Bi4SnSc5 [I4/m, No. 87] was studied in DFT (r2SCAN), where its unit cell volume (Z = 2) equals 536.9 Å³.